Calculated properties

A vanadium dopant on a Mg site in Mg1 O10 P2 Ti2 (space group P21/c, no. 14) was studied in r2SCAN with HSE06 band edges (remark: further charges may be stable), where its number of unpaired electrons (q = +3) equals 0.00, its number of unpaired electrons (q = +2) equals 1, its number of unpaired electrons (q = +1) equals 2 and its number of unpaired electrons (q = 0) equals 3.
Within PET-OMat-S (machine-learned potential), La2Cu2S5 (space group P42/m) is found to have an atomic volume of 22.2 Å³ per atom.
Within r²SCAN, Mg3 O4 Zn1 (space group Cmmm, no. 65) (remark: without LO-TO splitting) is found to have a highest Γ-point phonon frequency of 578 cm-1.
Ca1 Se1 Te1 Y1 (space group R3m, no. 160) was studied in r2SCAN+rVV10, where its hyperbolic bandwidth equals 0.26 eV and its average interband contribution to Im(ε) in the 800–2500 nm range equals 4.3.
Within r2SCAN+rVV10, WMoSe2S2 (space group P-3m1) (at 300 K) is found to have a κ_ph ∥ a of 87 W/mK, a phonon thermal conductivity along b of 87 W/mK and a κ_lat (c axis) of 1.9 W/mK.
C2 Co1 Mn1 Pr2 (space group P42/mcm, no. 132) was studied in r²SCAN (remark: not an altermagnet), where its maximum spin polarization of the current over all directions equals 0.00 %, its maximal altermagnetic spin-splitting energy equals 0.00 eV and its average AM spin splitting equals 0.000 eV.
Re2N (space group P63/mmc) was studied in r²SCAN, where its elastic tensor component C11 equals 681 GPa, its elastic tensor component C12 equals 222 GPa, its elastic tensor component C13 equals 296 GPa, its elastic tensor component C33 equals 830 GPa and its elastic tensor component C44 equals 185 GPa.
Within r²SCAN, GdInO3 (gadolinium indate) (space group P63cm, no. 185) is found to have a single-axis rms displacement u_rms (Gd, 0 K) of 0.031 Å, a single-axis rms displacement u_rms (In, 0 K) of 0.033 Å and a single-axis rms displacement u_rms (O, 0 K) of 0.055 Å.